triclinic C5H14AsF3O2P2 (space group P-1, No. 2)
functional: r2SCAN+rVV10
bulk modulus: 16 GPa

tetragonal Pd5Ni4 (space group I4/mmm, No. 139)
functional: DFT-r2SCAN
reflectance (450 nm): 64 %
reflectance (550 nm): 69 %
reflectance (633 nm): 72 %
reflectance (650 nm): 72 %

perovskite OsSrO3 (space group Pnma, No. 62)
functional: DFT-r2SCAN
shear modulus: 73.8 GPa
Young's modulus: 197 GPa
Poisson ratio: 0.34
density: 8.78 g/cm³
hydrostatic bulk modulus: 199 GPa
universal anisotropy index: 0.53

hexagonal GaCa6N5 (space group P63/mcm, No. 193), Li replacing Ca (LiCa), in the growth that favours it most
functional: r2SCAN with HSE06 band edges
formation energy with Fermi level at valence band top (charge 0): 1.84 eV
formation energy with Fermi level at valence band top (charge -1): 2.54 eV

Mo(110) deposited on ThO2(111)
functional: r2SCAN+rVV10
spacing: 1.71 Å

triclinic C18H19NO (space group P-1, No. 2)
functional: DFT-HSE06
calculated band gap: 4.09 eV

Ta3V7Si6 (space group P-62m)
functional: DFT-PBEsol
shear modulus: 93 GPa
Young's modulus: 243 GPa

monoclinic Y6As2PSe3 (space group C2/m, No. 12)
functional: DFT-r2SCAN
interband ε2 (0.5 eV): 13
interband ε2 (0.75 eV): 4.4
interband ε2 (1 eV): 7.6
interband ε2 (1.25 eV): 2.9
interband ε2 (1.5 eV): 1.6
interband ε2 (2 eV): 0.99